First-principles data

- LaSn3 (lanthanum tristannide) (P6_3/mmc, no. 194): r2SCAN meta-GGA width of the photon-energy range with hyperbolic dispersion 0.00 eV, mean interband ε″ (800–2500 nm) 47
- Ga2AgCu (R3m, no. 160): r2SCAN meta-GGA width of the photon-energy range with hyperbolic dispersion 0.00 eV, mean interband ε″ (800–2500 nm) 51
- Al2La5 (Ibam, no. 72): r2SCAN meta-GGA width of the photon-energy range with hyperbolic dispersion 0.00 eV, mean interband ε″ (800–2500 nm) 49
- CuY (Cmcm, no. 63): r2SCAN meta-GGA width of the photon-energy range with hyperbolic dispersion 0.00 eV, mean interband ε″ (800–2500 nm) 41